{"compound": "Rh2Cu3", "space_group": "I4/mmm", "method": "PBEsol+DMFT", "Sommerfeld coefficient γ [mJ/(mol K²)]": 28.865}
{"compound": "NbNi4P2", "space_group": "P42/mnm", "system": "(001) surface, 5.3 Å film", "method": "PBEsol+DMFT", "Sommerfeld coefficient γ [mJ/(mol K²)]": 22.330}
{"compound": "Ag₂PtIrBa₆", "space_group": "R3", "method": "r2SCAN meta-GGA", "E_hull [meV atom⁻¹]": 80, "cohesion energy [eV per atom]": 3.40, "density of states at the Fermi level [per eV per atom]": 0.76, "bare Sommerfeld coefficient [mJ/(mol K²)]": 17.8, "mass density [g/cm^3]": 5.66, "formation energy per atom including spin-orbit coupling [eV per atom]": -0.293}
{"compound": "CuAu-type PtNi", "system": "+3% shear strain between [001] and [100]", "experiment": "unstrained Pt0.5Ni0.5 (alloy, disordered fcc, Fm-3m): Sommerfeld coefficient = 12.81 mJ/(mol K²) (polycrystal, disordered, low-temperature specific heat)", "method": "PBEsol+DMFT", "Sommerfeld coefficient γ [mJ/(mol K²)]": 14.086}
{"compound": "Cd2HgZnSe4", "space_group": "P-4m2", "method": "PET-OMAD-S (machine-learned potential)", "softest optical mode frequency at q = 0 (negative if unstable) [cm-1]": 21.60, "mean linear expansion coefficient α at 300 K [ppm/°C]": 3.878, "mean Gruneisen parameter ⟨γ⟩ (300 K)": 0.417, "isobaric heat capacity Cp at T = 300 K [J/(mol K)]": 192.64, "absolute entropy at 298.15 K [J/(mol K)]": 347.68}
{"compound": "RhAsS", "space_group": "Pca21", "method": "r2SCAN meta-GGA", "phonon entropy at 50 K [J/(mol K)]": 2.7, "phonon entropy at 100 K [J/(mol K)]": 15.3, "phonon entropy at 200 K [J/(mol K)]": 46.2, "phonon entropy at 298 K [J/(mol K)]": 70.8, "phonon entropy at 600 K [J/(mol K)]": 119.7, "phonon entropy at 1000 K [J/(mol K)]": 157.2}
{"compound": "PdNi", "space_group": "R3̄m", "method": "r2SCAN meta-GGA", "E_hull [meV atom⁻¹]": 49, "cohesion energy [eV per atom]": 4.34, "density of states at the Fermi level [per eV per atom]": 0.49, "bare Sommerfeld coefficient [mJ/(mol K²)]": 2.32, "mass density [g/cm^3]": 10.44}
{"compound": "NiNb₂Si₂", "space_group": "Immm", "method": "r2SCAN meta-GGA", "E_hull [meV atom⁻¹]": 0.0, "cohesion energy [eV per atom]": 6.14, "density of states at the Fermi level [per eV per atom]": 0.24, "bare Sommerfeld coefficient [mJ/(mol K²)]": 2.85, "mass density [g/cm^3]": 7.07}
{"compound": "Ba2Pd5Sn4", "space_group": "Fmmm", "method": "r2SCAN meta-GGA", "E_hull [meV atom⁻¹]": 51, "cohesion energy [eV per atom]": 4.09, "density of states at the Fermi level [per eV per atom]": 0.59, "bare Sommerfeld coefficient [mJ/(mol K²)]": 15.4, "mass density [g/cm^3]": 7.87, "formation energy per atom including spin-orbit coupling [eV per atom]": -0.669}
{"compound": "Al₈Cu₄Tm", "space_group": "I4/mmm", "method": "r2SCAN meta-GGA", "E_hull [meV atom⁻¹]": 0.0, "density of states at the Fermi level [per eV per atom]": 0.25, "bare Sommerfeld coefficient [mJ/(mol K²)]": 7.8, "mass density [g/cm^3]": 5.50}
{"compound": "Sc2FeAl4Ge2", "space_group": "I4/mmm", "method": "r2SCAN meta-GGA", "E_hull [meV atom⁻¹]": 0.0, "cohesion energy [eV per atom]": 4.40, "density of states at the Fermi level [per eV per atom]": 0.38, "bare Sommerfeld coefficient [mJ/(mol K²)]": 8.01, "mass density [g/cm^3]": 4.33}
{"compound": "Pd₅MnGe", "space_group": "P4/mmm", "method": "r2SCAN meta-GGA", "E_hull [meV atom⁻¹]": 3, "cohesion energy [eV per atom]": 4.39, "density of states at the Fermi level [per eV per atom]": 0.28, "bare Sommerfeld coefficient [mJ/(mol K²)]": 4.69, "mass density [g/cm^3]": 10.1}
{"compound": "Pt₅Ge", "space_group": "C2/m", "method": "r2SCAN meta-GGA", "E_hull [meV atom⁻¹]": 16, "cohesion energy [eV per atom]": 5.58, "density of states at the Fermi level [per eV per atom]": 0.67, "bare Sommerfeld coefficient [mJ/(mol K²)]": 9.42, "mass density [g/cm^3]": 18.93, "formation energy per atom including spin-orbit coupling [eV per atom]": -0.172}
{"compound": "a-AsSbS (atomic ratio As:Sb:S = 28:32:40)", "method": "r2SCAN+rVV10", "remark": "a learned potential made the glass", "S_vib(300 K) [k_B per atom]": 4.58, "vibrational zero-point energy [meV atom⁻¹]": 30.3}
{"compound": "AlRh₄Y₂Ge₃", "space_group": "P4̄m2", "method": "r2SCAN meta-GGA", "E_hull [meV atom⁻¹]": 70, "cohesion energy [eV per atom]": 5.48, "density of states at the Fermi level [per eV per atom]": 0.74, "bare Sommerfeld coefficient [mJ/(mol K²)]": 17.5, "mass density [g/cm^3]": 7.93}
{"compound": "SnSr₂", "space_group": "Pnma", "method": "r2SCAN meta-GGA", "phonon entropy at 50 K [J/(mol K)]": 27.3, "phonon entropy at 100 K [J/(mol K)]": 65.7, "phonon entropy at 200 K [J/(mol K)]": 113.4, "phonon entropy at 298 K [J/(mol K)]": 142.5, "phonon entropy at 600 K [J/(mol K)]": 194.4, "phonon entropy at 1000 K [J/(mol K)]": 232.5}
{"compound": "SnAlRu₂", "space_group": "Fm3̄m", "method": "r2SCAN meta-GGA", "E_hull [meV atom⁻¹]": 4, "cohesion energy [eV per atom]": 5.28, "density of states at the Fermi level [per eV per atom]": 0.31, "bare Sommerfeld coefficient [mJ/(mol K²)]": 2.92, "mass density [g/cm^3]": 9.76, "formation energy per atom including spin-orbit coupling [eV per atom]": -0.411}
{"compound": "a-Ge–Al–La–O (29.1 at.% Ge, 3.4 at.% Al, 1.7 at.% La and 65.8 at.% O)", "method": "r2SCAN+rVV10", "remark": "a learned potential made the glass", "S_vib(300 K) [k_B per atom]": 2.31, "vibrational zero-point energy [meV atom⁻¹]": 78.8}
{"compound": "IrNdBa₂O₆", "space_group": "Fm3̄m", "method": "r2SCAN meta-GGA", "E_hull [meV atom⁻¹]": 0.0, "density of states at the Fermi level [per eV per atom]": 0.30, "bare Sommerfeld coefficient [mJ/(mol K²)]": 7.0, "mass density [g/cm^3]": 7.60, "total moment (4f moments not included) [μB per formula unit]": 2, "formation energy per atom including spin-orbit coupling [eV per atom]": -2.531}
{"compound": "CoBO₃", "space_group": "R3̄c", "method": "r2SCAN, quasi-harmonic to first order, at constant pressure, with the electrons' part, if any", "r2SCAN-calculated heat capacity Cp at 300 K [J/(mol K)]": 71.5}
{"compound": "FeSiB metallic glass (atomic ratio Fe:Si:B = 71:8:21)", "method": "r2SCAN meta-GGA", "remark": "a learned potential made the glass", "S_vib(300 K) [k_B per atom]": 2.86, "vibrational zero-point energy [meV atom⁻¹]": 51.6}
{"compound": "WAl₂O₆", "space_group": "P3̄1m", "method": "r2SCAN meta-GGA", "Cv (T = 50 K) [J/(mol K)]": 7.2, "Cv (T = 100 K) [J/(mol K)]": 35.1, "Cv (T = 200 K) [J/(mol K)]": 104.4, "Cv (T = 298 K) [J/(mol K)]": 150.3, "Cv (T = 600 K) [J/(mol K)]": 200.7, "Cv (T = 1000 K) [J/(mol K)]": 215.1}
{"compound": "Mo₂TiVTe₈", "space_group": "Pmm2", "method": "PBEsol+DMFT", "Sommerfeld coefficient γ [mJ/(mol K²)]": 26.20}
{"compound": "GaIr", "space_group": "Pnma", "method": "GGA-PBEsol", "softest optical mode frequency at q = 0 (negative if unstable) [cm-1]": 71.98, "mean linear expansion coefficient α at 300 K [ppm/°C]": 8.646, "mean Gruneisen parameter ⟨γ⟩ (300 K)": 2.030, "isobaric heat capacity Cp at T = 300 K [J/(mol K)]": 48.74, "absolute entropy at 298.15 K [J/(mol K)]": 70.14}
{"compound": "LaVGe", "space_group": "P4/nmm", "method": "r2SCAN meta-GGA", "E_hull [meV atom⁻¹]": 141, "cohesion energy [eV per atom]": 4.72, "density of states at the Fermi level [per eV per atom]": 0.66, "bare Sommerfeld coefficient [mJ/(mol K²)]": 4.62, "mass density [g/cm^3]": 6.43}
{"compound": "ZnCd₃Te₄", "space_group": "I4̄2m", "method": "r2SCAN+rVV10", "phonon entropy at 50 K [J/(mol K)]": 76.8, "phonon entropy at 100 K [J/(mol K)]": 168.0, "phonon entropy at 200 K [J/(mol K)]": 290.4, "phonon entropy at 298 K [J/(mol K)]": 366.4, "phonon entropy at 600 K [J/(mol K)]": 504.0, "phonon entropy at 1000 K [J/(mol K)]": 605.6}
{"compound": "SnPd₃Sb₂", "space_group": "P2₁/m", "method": "r2SCAN meta-GGA", "E_hull [meV atom⁻¹]": 80, "cohesion energy [eV per atom]": 3.82, "density of states at the Fermi level [per eV per atom]": 0.44, "bare Sommerfeld coefficient [mJ/(mol K²)]": 6.18, "mass density [g/cm^3]": 9.27, "formation energy per atom including spin-orbit coupling [eV per atom]": -0.371}
{"compound": "RuTlO₄", "space_group": "P2₁/c", "method": "PET-OMat, harmonic, at constant volume, on a structure that the potential relaxed and DFT didn't", "lattice specific heat Cv at 298 K (harmonic phonons, ML potential) [J/(mol K)]": 120.6}
{"compound": "ThCr2Si2-type ErFe2Ge2", "space_group": "I4/mmm", "method": "PBEsol+DMFT", "Sommerfeld coefficient γ [mJ/(mol K²)]": 22.520}
{"compound": "Zn₈Co", "space_group": "P6̄2m", "method": "PBEsol+DMFT", "Sommerfeld coefficient γ [mJ/(mol K²)]": 16.686}
{"compound": "In₂TaTi₅", "space_group": "I4/mmm", "method": "r2SCAN meta-GGA", "E_hull [meV atom⁻¹]": 20, "cohesion energy [eV per atom]": 4.69, "density of states at the Fermi level [per eV per atom]": 0.70, "bare Sommerfeld coefficient [mJ/(mol K²)]": 13.20, "mass density [g/cm^3]": 7.37, "formation energy per atom including spin-orbit coupling [eV per atom]": -0.171}
{"compound": "Nb₂N", "space_group": "Pnnm", "experiment": "Nb2N (hexagonal close-packed, P63/mmc): density = 8.08 g/cm³ (pycnometry)", "method": "r2SCAN meta-GGA", "E_hull [meV atom⁻¹]": 37, "cohesion energy [eV per atom]": 6.90, "density of states at the Fermi level [per eV per atom]": 0.45, "bare Sommerfeld coefficient [mJ/(mol K²)]": 3.21, "mass density [g/cm^3]": 8.22}